HoB2 (P6/mmm); PBEsol, harmonic; maximum lattice vibrational frequency at the PBEsol level 684 cm-1; PBEsol minimum phonon frequency ω_min (negative if imaginary, otherwise set to 0) 0 cm-1; lowest Γ-point optical phonon frequency (PBEsol, negative if imaginary) 344 cm-1